Computed values

amorphous Fe68Zr20Co12 | r²SCAN (remark: a learned potential made the glass) | c_v (harmonic, 500 K): 0.384 J g⁻¹ K⁻¹ | c_v (harmonic, 600 K): 0.387 J g⁻¹ K⁻¹
amorphous tantalum hafnium oxide (Ta0.89Hf0.11O2.445) | r²SCAN+rVV10 (remark: a learned potential made the glass) | c_v (harmonic, 100 K): 0.127 J g⁻¹ K⁻¹ | c_v (harmonic, 150 K): 0.184 J g⁻¹ K⁻¹ | c_v (harmonic, 200 K): 0.229 J g⁻¹ K⁻¹ | c_v (harmonic, 250 K): 0.263 J g⁻¹ K⁻¹ | c_v (harmonic, 300 K): 0.289 J g⁻¹ K⁻¹ | c_v (harmonic, 400 K): 0.323 J g⁻¹ K⁻¹
amorphous Zr51Al37La12 oxide | r²SCAN+rVV10 (remark: a learned potential made the glass) | c_v (harmonic, 100 K): 0.184 J g⁻¹ K⁻¹ | c_v (harmonic, 150 K): 0.292 J g⁻¹ K⁻¹ | c_v (harmonic, 200 K): 0.380 J g⁻¹ K⁻¹ | c_v (harmonic, 250 K): 0.446 J g⁻¹ K⁻¹ | c_v (harmonic, 300 K): 0.495 J g⁻¹ K⁻¹ | c_v (harmonic, 400 K): 0.560 J g⁻¹ K⁻¹
a-AlLaON (30.6 at.% Al, 11.3 at.% La, 48.2 at.% O and 9.9 at.% N) | r²SCAN+rVV10 (remark: a learned potential made the glass) | c_v (harmonic, 500 K): 0.646 J g⁻¹ K⁻¹ | c_v (harmonic, 600 K): 0.674 J g⁻¹ K⁻¹
a-Si0.349B0.07C0.581:H (14 at.% H, density 2.181 g/cm³) | r²SCAN+rVV10 (remark: a learned potential made the glass) | c_v (harmonic, 100 K): 0.179 J g⁻¹ K⁻¹ | c_v (harmonic, 150 K): 0.357 J g⁻¹ K⁻¹ | c_v (harmonic, 200 K): 0.533 J g⁻¹ K⁻¹ | c_v (harmonic, 250 K): 0.692 J g⁻¹ K⁻¹ | c_v (harmonic, 300 K): 0.830 J g⁻¹ K⁻¹ | c_v (harmonic, 400 K): 1.04 J g⁻¹ K⁻¹
a-Al-Y-O (cation ratio Al:Y = 68:32) | r²SCAN+rVV10 (remark: a learned potential made the glass) | c_v (harmonic, 100 K): 0.209 J g⁻¹ K⁻¹ | c_v (harmonic, 150 K): 0.342 J g⁻¹ K⁻¹ | c_v (harmonic, 200 K): 0.453 J g⁻¹ K⁻¹ | c_v (harmonic, 250 K): 0.541 J g⁻¹ K⁻¹ | c_v (harmonic, 300 K): 0.609 J g⁻¹ K⁻¹ | c_v (harmonic, 400 K): 0.701 J g⁻¹ K⁻¹
amorphous La83Zr17 oxide | r²SCAN+rVV10 (remark: a learned potential made the glass) | c_v (harmonic, 500 K): 0.386 J g⁻¹ K⁻¹ | c_v (harmonic, 600 K): 0.394 J g⁻¹ K⁻¹
a-AlSiON (34.1 at.% Al, 9.6 at.% Si, 28.1 at.% O and 28.1 at.% N) | r²SCAN+rVV10 (remark: a learned potential made the glass) | c_v (harmonic, 100 K): 0.196 J g⁻¹ K⁻¹ | c_v (harmonic, 150 K): 0.365 J g⁻¹ K⁻¹ | c_v (harmonic, 200 K): 0.519 J g⁻¹ K⁻¹ | c_v (harmonic, 250 K): 0.649 J g⁻¹ K⁻¹ | c_v (harmonic, 300 K): 0.755 J g⁻¹ K⁻¹ | c_v (harmonic, 400 K): 0.904 J g⁻¹ K⁻¹
amorphous N38H30B17Si15 at 1.950 g/cm³ | r²SCAN+rVV10 (remark: a learned potential made the glass) | c_v (harmonic, 500 K): 1.36 J g⁻¹ K⁻¹ | c_v (harmonic, 600 K): 1.50 J g⁻¹ K⁻¹
Zr-Ti-Si metallic glass (33 at.% Ti and 11 at.% Si, balance Zr) | r²SCAN (remark: a learned potential made the glass) | c_v (harmonic, 500 K): 0.348 J g⁻¹ K⁻¹ | c_v (harmonic, 600 K): 0.351 J g⁻¹ K⁻¹
amorphous tantalum silicon lead oxide (Ta0.69Si0.21Pb0.1O2.245) | r²SCAN+rVV10 (remark: a learned potential made the glass) | c_v (harmonic, 100 K): 0.137 J g⁻¹ K⁻¹ | c_v (harmonic, 150 K): 0.197 J g⁻¹ K⁻¹ | c_v (harmonic, 200 K): 0.244 J g⁻¹ K⁻¹ | c_v (harmonic, 250 K): 0.281 J g⁻¹ K⁻¹ | c_v (harmonic, 300 K): 0.309 J g⁻¹ K⁻¹ | c_v (harmonic, 400 K): 0.348 J g⁻¹ K⁻¹
amorphous zinc germanium tungsten oxide (Zn0.71Ge0.15W0.14O1.43) | r²SCAN+rVV10 (remark: a learned potential made the glass) | c_v (harmonic, 100 K): 0.210 J g⁻¹ K⁻¹ | c_v (harmonic, 150 K): 0.294 J g⁻¹ K⁻¹ | c_v (harmonic, 200 K): 0.357 J g⁻¹ K⁻¹ | c_v (harmonic, 250 K): 0.404 J g⁻¹ K⁻¹ | c_v (harmonic, 300 K): 0.438 J g⁻¹ K⁻¹ | c_v (harmonic, 400 K): 0.484 J g⁻¹ K⁻¹
amorphous B55Si45 oxide | r²SCAN+rVV10 (remark: a learned potential made the glass; the cells have voids) | c_v (harmonic, 100 K): 0.302 J g⁻¹ K⁻¹ | c_v (harmonic, 150 K): 0.451 J g⁻¹ K⁻¹ | c_v (harmonic, 200 K): 0.583 J g⁻¹ K⁻¹ | c_v (harmonic, 250 K): 0.699 J g⁻¹ K⁻¹ | c_v (harmonic, 300 K): 0.801 J g⁻¹ K⁻¹ | c_v (harmonic, 400 K): 0.964 J g⁻¹ K⁻¹
amorphous indium tin magnesium oxide (In0.66Sn0.2Mg0.14O1.53) | r²SCAN+rVV10 (remark: a learned potential made the glass) | c_v (harmonic, 500 K): 0.449 J g⁻¹ K⁻¹ | c_v (harmonic, 600 K): 0.462 J g⁻¹ K⁻¹
amorphous W51Y20P17Al12 | r²SCAN (remark: a learned potential made the glass; the alloy has partly unmixed) | c_v (harmonic, 500 K): 0.202 J g⁻¹ K⁻¹ | c_v (harmonic, 600 K): 0.204 J g⁻¹ K⁻¹
amorphous zirconium bismuth titanium oxide (Zr0.5Bi0.25Ti0.25O1.875) | r²SCAN+rVV10 (remark: a learned potential made the glass) | c_v (harmonic, 100 K): 0.164 J g⁻¹ K⁻¹ | c_v (harmonic, 150 K): 0.249 J g⁻¹ K⁻¹ | c_v (harmonic, 200 K): 0.314 J g⁻¹ K⁻¹ | c_v (harmonic, 250 K): 0.361 J g⁻¹ K⁻¹ | c_v (harmonic, 300 K): 0.396 J g⁻¹ K⁻¹ | c_v (harmonic, 400 K): 0.438 J g⁻¹ K⁻¹
a-ITZO (Zn:Sn:In = 58:26:16) | r²SCAN+rVV10 (remark: a learned potential made the glass) | c_v (harmonic, 500 K): 0.489 J g⁻¹ K⁻¹ | c_v (harmonic, 600 K): 0.503 J g⁻¹ K⁻¹
amorphous aluminum hafnium titanium oxide (Al0.48Hf0.33Ti0.19O1.76) | r²SCAN+rVV10 (remark: a learned potential made the glass) | c_v (harmonic, 500 K): 0.545 J g⁻¹ K⁻¹ | c_v (harmonic, 600 K): 0.569 J g⁻¹ K⁻¹
amorphous tantalum titanium niobium oxide (Ta0.5Ti0.42Nb0.08O2.29) | r²SCAN+rVV10 (remark: a learned potential made the glass) | c_v (harmonic, 500 K): 0.465 J g⁻¹ K⁻¹ | c_v (harmonic, 600 K): 0.483 J g⁻¹ K⁻¹
Ni-B-W-Ta metallic glass (34 at.% B, 10 at.% W and 6 at.% Ta, balance Ni) | r²SCAN (remark: a learned potential made the glass) | c_v (harmonic, 500 K): 0.369 J g⁻¹ K⁻¹ | c_v (harmonic, 600 K): 0.378 J g⁻¹ K⁻¹
CuMo metallic glass | r²SCAN (remark: a learned potential made the glass; the alloy has partly unmixed; some cells are partly ordered) | c_v (harmonic, 100 K): 0.198 J g⁻¹ K⁻¹ | c_v (harmonic, 150 K): 0.250 J g⁻¹ K⁻¹ | c_v (harmonic, 200 K): 0.275 J g⁻¹ K⁻¹ | c_v (harmonic, 250 K): 0.287 J g⁻¹ K⁻¹ | c_v (harmonic, 300 K): 0.295 J g⁻¹ K⁻¹ | c_v (harmonic, 400 K): 0.302 J g⁻¹ K⁻¹
amorphous Sn44Al35In21 oxide | r²SCAN+rVV10 (remark: a learned potential made the glass) | c_v (harmonic, 500 K): 0.524 J g⁻¹ K⁻¹ | c_v (harmonic, 600 K): 0.544 J g⁻¹ K⁻¹